DFT results

r2SCAN+rVV10 predicts that Zr6Sn2O (Fm-3m, #225) has a conventional cell volume (Z = 4) of 716.7 Å³.
DFT (PBEsol) gives hcp Zn a volume of the conventional unit cell (2 atoms) of 28.76 Å³.
optB88-vdW gives TaIrSi (Pnma, #62) a volume of the unit cell (12 atoms) of 181.3 Å³ and a volume per atom of 15.11 Å³.
GFN1-xTB (tight binding) gives fcc Pd a volume of the unit cell (4 atoms) of 63.33 Å³.
PET-OMat-S+D3(BJ) (machine-learned potential) predicts that ordered Ta0.5Nb0.5Sb (Cc, #9) has a cell volume V of 665.1 Å³, a number of atoms in the cell of 32 and a volume per atom of 20.78 Å³.
r2SCAN+rVV10 predicts that K2SnBr6 (P21/c) has a conventional cell volume of 575.5 Å³ and a number of formula units Z of 2.
SCAN gives Ti2S (P63/mmc) a unit cell volume (6 atoms) of 95.93 Å³.
r2SCAN meta-GGA gives Sr2Pt13Au4 (R-3m) a volume of the unit cell (hexagonal axes, 57 atoms) of 1050 Å³ and a volume per atom of 18.42 Å³.
DFT (PBEsol) gives BeCd2STe2 (Cm) a volume of the conventional unit cell of 317.3 Å³, a number of atoms in the cell of 12 and a volume per atom of 26.44 Å³.
r2SCAN meta-GGA gives V24Si24SbAs22Te (Cm, #8) a cell volume V (Z = 2) of 2079 Å³.
DFT (PBEsol) predicts that NiGe (P213) has a cell volume (Z = 4) of 101.1 Å³.
r2SCAN+rVV10 predicts that CF4 (C2/c, #15) has a cell volume (Z = 4) of 238.0 Å³ and a volume per atom of 11.90 Å³.
r2SCAN+rVV10 gives laitakarite (Bi4Se2S) a unit cell volume (hexagonal axes) of 628.3 Å³, a number of atoms in the cell of 21 and a volume per atom of 29.92 Å³.
r2SCAN meta-GGA predicts that Ta3Nb2Au (P4/mmm, #123) has a unit-cell volume of 107.3 Å³ and a number of atoms in the cell of 6.
r2SCAN+rVV10 gives Rb2IrN2 (P-3m1, #164) a cell volume V (Z = 1) of 121.2 Å³ and a volume per atom of 24.24 Å³.
DFT (PBEsol) gives InBSb2 (P-4m2, #115) a conventional cell volume (4 atoms) of 101.7 Å³ and a volume per atom of 25.42 Å³.